formula	space group	system	functional	constant-volume heat capacity CV at 298 K (MLIP, harmonic approximation) [J/(mol K)]
Bi2TeO6	P21/c	-	a learned potential, harmonic, at constant volume, on a structure that the potential relaxed and DFT didn't	175.5
TlAg5CdSe4	Cm	element: Tl	PET-MAD, harmonic, at constant volume, on a structure that the potential relaxed and DFT didn't	268
TiSiAs	P4/nmm, #129	-	a learned potential, harmonic, at constant volume, on a structure that the potential relaxed and DFT didn't	66.3
Ta6Sn2B	P-62m	element: Sn	a learned potential, harmonic, at constant volume, on a structure that the potential relaxed and DFT didn't	207.0
CaBeAl2Si	I4mm	-	a learned potential, harmonic, at constant volume, on a structure that the potential relaxed and DFT didn't	106.0
LiLa2PO6	C2	-	a learned potential, harmonic, at constant volume, on a structure that the potential relaxed and DFT didn't	177
Pd6SiSb2	P-62m, #189	-	a learned potential, harmonic, at constant volume, on a structure that the potential relaxed and DFT didn't	213.3
K2TlCl3	P4/mmm, #123	-	a learned potential, harmonic, at constant volume, on a structure that the potential relaxed and DFT didn't	145.8
Li2FeSiO4	P2_1, #4	-	a learned potential, harmonic, at constant volume, on a structure that the potential relaxed and DFT didn't	136.8
Li2ZnO2	Fdd2, #43	-	a learned potential, harmonic, at constant volume, on a structure that the potential relaxed and DFT didn't	91.5
Zr2TiMoGe2	Immm, #71	-	a learned potential, harmonic, at constant volume, on a structure that the potential relaxed and DFT didn't	138.0